Simulation summary

calcium titanium selenide CaTiSe₂ (space group P-1); DFT-r2SCAN; cell volume V (48 atoms) 1126 Å³
ordered Zr₀.₂₅Ti₀.₇₅Pd₃ (space group P-3m1); DFT-PBEsol; cell volume V 236.4 Å³; number of atoms in the cell 16; volume per atom 14.77 Å³
intermetallic MgCuAl (space group P-62m); DFT-HSE06; cell volume V 148.9 Å³; number of formula units Z 3
tantalum tungsten nitride Ta₂W₃N₅ (space group P-6m2); r2SCAN+D3(BJ)-ATM; cell volume V 103.6 Å³; number of formula units Z 1
La₇RhTi₇NbSb₈O₄₈ (space group P3); DFT-r2SCAN; cell volume V 968.4 Å³; number of formula units Z 1
Li₂HgGeS₂Te₂ (space group C2); LC-ωPBE; cell volume V (16 atoms) 394.5 Å³; volume per atom 24.66 Å³
YAlO3 (space group Pnma); DFT-PBEsol; cell volume V 202.6 Å³; number of atoms in the cell 20
rock salt NiO; rVV10 (remark: not the ground state); cell volume V 76.49 Å³; number of formula units Z 4